crystal, space group, method, remark, result
tetragonal In4NSb3, P-4m2, LDA, -, volume of the unit cell (8 atoms) 224.3 Å³
tetragonal Ir3Au, P4/mmm, PBEsol, -, volume of the unit cell 59.15 Å³; number of atoms in the cell 4
tetragonal Sr2TeSe2, I4/mmm, HSE06, -, volume of the unit cell (Z = 2) 311.1 Å³; volume per atom 31.11 Å³
BaMgOPo, P63mc, r2SCAN, -, volume of the unit cell 228.7 Å³; number of atoms in the cell 8; volume per atom 28.58 Å³
orthorhombic Sc5Co, Cmcm, r2SCAN, -, volume of the unit cell (24 atoms) 533.0 Å³; volume per atom 22.21 Å³
MgCdSeS, Pmm2, HSE06, -, volume of the unit cell 163.3 Å³; number of atoms in the cell 8
NaNi2CoO6, P2/m, r2SCAN+U+rVV10, -, volume of the unit cell 433.2 Å³; number of atoms in the cell 40
cubic NaO4I, F-43m, PBE+D3, -, volume of the unit cell 522.8 Å³; number of formula units Z 4; volume per atom 21.78 Å³
rhombohedral TiWCO, R3m, PET-MAD-S 1.6 (machine-learned potential), -, "volume of the unit cell (hexagonal axes, Z = 3) 128.2 Å³"
trigonal Sc3ZrCu8, P3m1, r2SCAN, -, volume of the unit cell 176.9 Å³; number of atoms in the cell 12
LiPbAs, P42/mmc, SevenNet-0 (machine-learned potential), doubtful: it relaxed to a cell whose proportions differ from the given one's by over 8%, volume of the unit cell 173.9 Å³; number of atoms in the cell 6
tetragonal LaP2O4I, P4/mmm, mBEEF, doubtful: it relaxed to a cell whose proportions differ from the given one's by over 8%, volume of the unit cell (Z = 1) 140.8 Å³; volume per atom 17.59 Å³